formula	symmetry	theory	result
CdAsP	I2₁2₁2₁, orthorhombic	PET-OMat-S (machine-learned potential)	volume of the unit cell (Z = 4) 298.0 Å³; volume per atom 24.84 Å³
Sc₂InAl₃N₆	P31m, trigonal	PBEsol	volume of the conventional unit cell (12 atoms) 149.9 Å³
MgAl₂S₄ (magnesium thioaluminate)	Pc, monoclinic	r2SCANh	cell volume 311.4 Å³; number of formula units Z 2; volume per atom 22.24 Å³
OsSi₂₂O₄₄(PO₄)	C2, monoclinic	r2SCAN	volume of the conventional unit cell (Z = 2) 1896 Å³
δ-NbNi₃	-	r2SCAN	cell volume 97.18 Å³; number of formula units Z 2
Co₂PdPtNi₂	P3m1, trigonal	EAM (force field)	unit cell volume 74.28 Å³; number of atoms in the cell 6
Al3PAs2	I-4m2	LAK	unit cell volume (12 atoms) 270.8 Å³
InAl₅N₆	Cm, monoclinic	r2SCAN	volume of the unit cell (Z = 2) 268.2 Å³
WMo2Pt2	I4mm	PET-OMat-S (machine-learned potential)	conventional cell volume (10 atoms) 158.1 Å³; volume per atom 15.81 Å³
clausthalite (lead monoselenide)	-	GFN1-xTB (tight binding)	volume of the conventional unit cell (Z = 4) 208.0 Å³
Cu2In2Sn	P-3m1	PBEsol	unit cell volume 98.49 Å³; number of formula units Z 1
Sc₆SiTe₄S	C2/m, monoclinic	r2SCAN+rVV10	unit cell volume (Z = 2) 558.0 Å³
Ba₂CaAg	P4mm, tetragonal	r2SCAN	unit cell volume (Z = 1) 172.6 Å³; volume per atom 43.16 Å³
AlGaTe₃	Cmc2₁, orthorhombic	PET-OMat-S+D3(BJ) (machine-learned potential)	conventional cell volume (20 atoms) 572.2 Å³
AgSn₂	P6/mmm, hexagonal	PET-OMAD-S (machine-learned potential)	volume of the unit cell (Z = 1) 69.76 Å³; volume per atom 23.25 Å³
MgGeTi₂O₆	R3, rhombohedral	LDA	volume of the unit cell (hexagonal axes, Z = 3) 318.2 Å³
NdRuSi₃	I4mm, tetragonal	r2SCAN	cell volume 176.4 Å³; number of atoms in the cell 10; volume per atom 17.64 Å³
TiV₂C	P4/nmm, tetragonal	r2SCAN	cell volume 97.76 Å³; number of formula units Z 2
RhPtNiAl₃	P3m1, trigonal	BEEF-vdW	volume of the conventional unit cell 81.88 Å³; number of formula units Z 1; volume per atom 13.65 Å³
Sr₃Pt₃Ge	C2/m, monoclinic	r2SCAN	cell volume (Z = 4) 699.2 Å³
Sc₃GaN₄	Cmmm, orthorhombic	PBEsol	volume of the unit cell (16 atoms) 172.2 Å³
AlNbO4	P-4m2	PET-OMat-S (machine-learned potential)	volume of the unit cell (6 atoms) 61.53 Å³
Sc2Ge2O7	P21/c	SevenNet-0 (machine-learned potential)	unit cell volume (22 atoms) 279.9 Å³
Ba8Cu3Au3Zn2	P1	PET-OMat-S (machine-learned potential)	unit-cell volume (Z = 1) 552.6 Å³